DFT results

Cd3HgSn4S4 in Cm, +1% uniaxial strain along [001]
functional: DFT (PBEsol)
mean density of states in a window of roughly ±0.4 eV centred on E$_F$: 0.234 states/eV per atom
E(ε) − E(0): 0.295 meV atom⁻¹
stress along the uniaxial loading direction (positive for tension): 0.339 GPa

LaPd$_2$Al$_2$ in I4/mmm, no. 139
functional: r2SCAN meta-GGA
avg. Bader charge (La): 1.59 e
avg. Bader charge (Pd): -2.29 e
avg. Bader charge (Al): 1.49 e

amorphous Nb69Al31 oxide
functional: r²SCAN+rVV10
remark: a learned potential made the glass
mass density ρ$_m$: 3.921 g/cm³
elastic modulus (E): 75.190 GPa
cation coordination number (mean): 5.161
mean bond distance: 1.911 angstrom
per-atom formation energy: -2.924 eV/atom

Ba3Lu4O9 in R3, O vacancy, site 9b at 0.0 0.54 0.58
functional: DD-RSH-CAM
remark: further charges may be stable
emission linewidth at 300 K for hole capture by the +1 charge state: 0.63 eV

SrIn$_2$S$_4$ in Pnma, no. 62
functional: HSE06 hybrid DFT
computed E$_g$ (direct): 2.53 eV
computed band gap including spin-orbit coupling: 2.39 eV

Sr8Pd5Au in I-4, Ag substituting for Pd (site 1 of 2), 5% Ag
functional: HSE06 hybrid DFT
mean density of states in a window of roughly ±0.4 eV centred on E$_F$: 0.409 states/eV per atom

SbTeCl in C2/m, no. 12
functional: DFT-LDA
lowest q = 0 optical phonon frequency ν$_{opt}$ (minus sign if imaginary): 43.39 1/cm

GdBiO$_3$ in Cm, no. 8
functional: r²SCAN and HSE06
remark: signs depend on the cell's orientation
piezoelectric matrix element d$_{11}$ (strain-charge form): -13.4 pC/N
piezoelectric matrix element d$_{12}$ (strain-charge form): 4.0 pC/N
piezoelectric matrix element d$_{13}$ (strain-charge form): 2.0 pC/N
piezoelectric matrix element d$_{15}$ (strain-charge form): 5.8 pC/N
piezoelectric matrix element d$_{24}$ (strain-charge form): 17.6 pC/N
piezoelectric matrix element d$_{26}$ (strain-charge form): -20.8 pC/N

Sr$_3$AgGa in Cmcm, no. 63
functional: r²SCAN+rVV10
principal component of the electric field gradient at the silver site: 1.64 ×10²¹ V/m²
Ag quadrupolar asymmetry parameter η$_Q$: 0.37
principal component of the electric field gradient at the gallium site: -0.63 ×10²¹ V/m²
Ga quadrupolar asymmetry parameter η$_Q$: 0.83
abs(C$_Q$) for Ga: 2.61 MHz
highest Ga NQR frequency: 1.45 MHz

BaSnO$_3$/BaHf$_x$Ti$_{1-x}$O$_3$ (x = 0.25) interface, (001) orientation, at the in-plane lattice constant of BaSnO$_3$
functional: a dielectric-dependent hybrid+SOC
hole barrier from the first layer into the second layer: -0.665 eV
computed band gap E$_g$ of the first layer: 3.031 eV
computed band gap E$_g$ of the second layer: 3.290 eV

Na$_3$Co(CO$_3$)$_2$Cl in Fd$\bar{3}$, no. 203
functional: r²SCAN+U
abs(C$_Q$) for O: 8.04 MHz
highest O NQR frequency: 2.14 MHz
principal component of the electric field gradient at the chlorine site: 1.38 ×10²¹ V/m²
Cl quadrupolar asymmetry parameter η$_Q$: 0.00
abs(C$_Q$) for Cl: 2.73 MHz
highest Cl NQR frequency: 1.37 MHz

ordered InSe$_{0.5}$S$_{0.5}$ in P3m1, no. 156, p-type transport
functional: HSE06+SOC
Seebeck coefficient S at T = 300 K and doping concentration 1e+18 cm⁻³: 483 uV/K
Seebeck coefficient S at T = 300 K and doping concentration 1e+19 cm⁻³: 289 uV/K
Seebeck coefficient S at T = 300 K and doping concentration 1e+20 cm⁻³: 122 uV/K
Seebeck coefficient S at T = 300 K and doping concentration 1e+21 cm⁻³: 32 uV/K

MgHf$_3$Zn$_2$Al$_{18}$ in Pmm2, no. 25
functional: r2SCAN meta-GGA
decomposition energy (negative if stable): 45 meV atom⁻¹
cohesive energy: 3.88 eV/atom
N(E$_F$): 0.32 per eV per atom

TiTaIr$_2$ in P4/mmm, no. 123
functional: r2SCAN meta-GGA
Ti–Ir nearest-neighbor distance: 2.63 angstrom
Ta–Ir nearest-neighbor distance: 2.85 angstrom

LaGaSe$_2$ in R$\bar{3}$m, no. 166, temperature: 300, bands: hse06, carriers: electrons, doping: 19
functional: AMSET without the carriers' screening of phonons (r²SCAN's bands fitted to HSE06's, with spin-orbit coupling)
n-type carrier mobility at 300 K computed with AMSET: 16 cm²/Vs
second-best-axis μ$_n$ at 300 K computed with AMSET: 19 cm²/Vs
relative contribution of polar optical phonons to electron scattering in the pure crystal at 300 K: 99 %
inverse electron lifetime due to polar phonons in the impurity-free crystal at 300 K: 175.8 per ps
μ$_e$ (n = 10¹⁹ cm⁻³, 300 K, AMSET): 15 cm²/Vs
AMSET n-type conductivity at 300 K for n = 10¹⁹ cm⁻³: 24 S/cm

SrLa2IrO6 in P21/c
functional: r2SCAN meta-GGA
magnetic transition temperature (MFA): 8.6 K
paramagnetic Curie temperature θ$_p$: -0.83 K
bandwidth of spin-wave excitations: 5.7 meV
maximum magnon velocity v$_{max}$: 2.6 km s⁻¹

Rb2C6O4Br2·2H2O in P21/c, (11-1) surface, ending in Br (out of BrH) over half a plane of Rb2O2, H (out of BrH) and OH, from the bulk band edges
functional: HSE06 hybrid DFT
VBM depth below vacuum: 5.29 eV

Mg$_2$ZnMoO$_6$ in R3, no. 146
functional: r2SCAN meta-GGA
convex hull distance ΔE$_{hull}$: 47 meV atom⁻¹
cohesive energy: 5.13 eV/atom
mass per unit volume: 4.66 g/cm³

MgFeScO$_4$ in Imma, no. 74
functional: r²SCAN+U
modulus of rigidity: 82.1 GPa
elastic modulus (E): 213 GPa
Poisson's ratio (μ): 0.30
mass per unit volume: 4.03 g/cm³
bulk modulus: 173 GPa
universal anisotropy: 0.20

NiRuPt6 in C2/m
functional: r2SCAN meta-GGA
principal component of the electric field gradient at the nickel site: 6.25 ×10²¹ V/m²
Ni quadrupolar asymmetry parameter η$_Q$: 0.18
abs(C$_Q$) for Ni: 24.5 MHz
highest Ni NQR frequency: 12.3 MHz
principal component of the electric field gradient at the ruthenium site: 2.30 ×10²¹ V/m²

CaBi$_2$O$_6$ in P$\bar{3}$1m, no. 162, +0.5% isotropic strain within the (10$\bar{1}$0) plane
functional: r2SCAN meta-GGA
E(ε) − E(0): 0.190 meV atom⁻¹
mean biaxial stress (tension positive): 0.673 GPa

C$_{54}$H$_{58}$Si$_2$ in P$\bar{1}$, no. 2
functional: r²SCAN+D3(BJ)
remark: doubtful: it includes the strain energy of another functional's geometry
formation energy from the elements: -0.09 eV/atom

CuGaSeS in I2$_1$2$_1$2$_1$, no. 24, Fe substitutional on Cu (Fe$_{Cu}$)
functional: r²SCAN with HSE06 band edges
charge-state transition level (+1/0) referenced to the VBM: 1.03 eV
charge-state transition level (+1/0) under the CBM: 0.71 eV

tetragonal tungsten bronze K$_2$CeTa$_5$O$_{15}$
functional: r²SCAN+U
convex hull distance ΔE$_{hull}$: 0.0 meV atom⁻¹
mass per unit volume: 7.29 g/cm³

BaAuAl2Ge in I4mm, (100) surface, 11.1 Å film
functional: r2SCAN meta-GGA
mean density of states in a window of roughly ±0.2 eV centred on E$_F$: 0.385 states/eV per atom

CoPt$_5$ in Cmmm, no. 65, neutral missing Co atom (v$_{Co}$), Co-rich conditions
functional: r2SCAN meta-GGA
E$_f$: 1.14 eV

In$_5$P$_2$N$_2$Sb in Cm, no. 8
functional: PET-OMat-S (machine-learned potential)
Hill-averaged shear modulus G$_H$: 29.84 GPa
Young's modulus E in the Hill approximation: 77.93 GPa
ω$_{max}$(Γ) of the simulation cell: 476.2 1/cm
Poisson's ratio (Voigt–Reuss–Hill average): 0.306
calculated Vickers hardness (empirical relation): 4.505 GPa
polycrystalline P-wave velocity: 4.353 km s⁻¹

Ca6Sb2AsP in P21/c, C on Sb's site, in the growth that favours it most
functional: r²SCAN+rVV10 with HSE06 band edges
remark: further charges may be stable
midgap formation energy: 4.07 eV

Co$_{0.47}$Fe$_{0.3}$P$_{0.23}$ metallic glass
functional: r2SCAN meta-GGA
remark: a learned potential made the glass
dens.: 7.62 g/cm³

Co$_3$PtPdNi$_7$ in Pmmm, no. 47
functional: DFT (PBEsol)
volume per atom: 11.2 Å³ per atom

rhombohedral BaTiO$_3$
functional: HSE06 hybrid DFT
computed E$_g$ (direct): 4.51 eV
mass per unit volume: 5.98 g/cm³
decomposition energy (negative if stable): -29 meV atom⁻¹
measured: BaTiO3 (tetragonal, P4mm): smallest direct gap 3.05 eV (single crystal, 298 K, from k^2 extrapolation, optical absorption edge), density 5.9988 g/cm³ (single crystal, 298 K)

Cu$_4$Zn in I4/m, no. 87
functional: r2SCAN meta-GGA
formation energy from the elements: -0.06 eV/atom